Within PET-OMat-S (machine-learned potential), orthorhombic C4Ti3Zr (space group Pmmm) is found to have a volume of the unit cell of 87.79 Å³ and a number of atoms in the cell of 8.
cubic AuZn3 (space group Pm-3m) was studied in r2SCAN meta-GGA, where its unit cell volume (Z = 1) equals 59.42 Å³.
α-germanium monosulfide was studied in DFT-LDA, where its unit cell volume equals 152.2 Å³ and its number of formula units Z equals 4.
Within EAM (force field), Ag2Al (space group Cm) is found to have a volume of the conventional unit cell (Z = 4) of 203.1 Å³.
Within GGA-PBE, trigonal PbSn (space group P3m1) is found to have a unit cell volume (6 atoms) of 203.0 Å³.
orthorhombic B2CHgSi (space group Pmn2_1) was studied in PET-MAD-S 1.6 (machine-learned potential), where its conventional cell volume equals 136.8 Å³ and its number of atoms in the cell equals 10.
Within r2SCAN meta-GGA, cubic GaMn4Se8 (space group F-43m) is found to have a volume of the conventional unit cell of 1151 Å³ and a number of formula units Z of 4.
Within PET-OMAD-S (machine-learned potential), tetragonal silver(II) oxide (space group P4_2/mmc) is found to have a unit cell volume (Z = 2) of 56.88 Å³.
Within r2SCAN meta-GGA, tetragonal Cs2F5OTlZr (space group I4mm) is found to have a unit cell volume (Z = 2) of 427.4 Å³.
cubic MgMoO6Ra2 (space group Fm-3m) was studied in r2SCAN meta-GGA, where its volume of the conventional unit cell (Z = 4) equals 556.8 Å³.
Within PBE+D3(BJ), tetragonal AuS2Sb (space group P4mm) is found to have a unit-cell volume of 86.10 Å³ and a number of formula units Z of 1.
Within GGA-PBE, AlB2Cr2 MAB phase is found to have a cell volume V of 94.66 Å³, a number of formula units Z of 2 and a volume per atom of 9.466 Å³.
orthorhombic Co2PdPt (space group Pmmm) was studied in EAM (force field), where its unit cell volume (4 atoms) equals 51.87 Å³.
Within GGA-PBE, SC16 GaAs (space group Pa-3) is found to have a cell volume of 350.0 Å³ and a number of formula units Z of 8.
Within GGA-PBEsol, FeZrPb (space group Ima2) is found to have a cell volume of 221.5 Å³ and a number of formula units Z of 4.
Pt12In3Bi (space group P4/mmm) was studied in r2SCAN meta-GGA, where its volume of the unit cell (Z = 1) equals 264.2 Å³.
tetragonal Al4La2MgPd3 (space group P-4m2) was studied in r2SCAN meta-GGA, where its unit cell volume equals 206.1 Å³, its number of formula units Z equals 1 and its volume per atom equals 20.61 Å³.
Within r²SCAN+U, orthorhombic dichromium pentoxide (space group Pmmn) is found to have a cell volume V of 185.2 Å³ and a number of formula units Z of 2.
Within r2SCAN meta-GGA, orthorhombic Ca4O3 (space group Pmmn) is found to have a volume of the conventional unit cell (42 atoms) of 724.5 Å³.
Within GGA-PBEsol, rhombohedral Co3GaMg2 (space group R-3m) is found to have a volume of the unit cell (hexagonal axes) of 242.7 Å³ and a number of atoms in the cell of 18.
Within r2SCAN meta-GGA, orthorhombic molybdenum diarsenide (space group Cmc2_1) is found to have a unit cell volume (12 atoms) of 205.0 Å³ and a volume per atom of 17.08 Å³.
Within PBE0, monoclinic dicopper tin trisulfide (space group Cc) is found to have a unit cell volume of 487.4 Å³ and a number of atoms in the cell of 24.
cubic O4SnTi (space group F-43m) was studied in MACE-MPA-0 (machine-learned potential), where its cell volume equals 657.8 Å³ and its number of atoms in the cell equals 24.
Within r²SCAN+D3(BJ), cubic nitrogen (space group Pa-3) is found to have a unit cell volume of 158.0 Å³ and a number of atoms in the cell of 8.